Cs2NaSbS4 (I-42m) | a learned potential, harmonic, at constant volume, on a structure that the potential relaxed and DFT didn't | harmonic heat capacity at 298 K by a learned potential: 186.4 J/(mol K)